First-principles data

r2SCAN predicts that Nb$_{7}$Ge$_{3}$ amorphous alloy (remark: a learned potential made the glass) has a KG electrical resistivity at 300 K of 174 uOhm cm.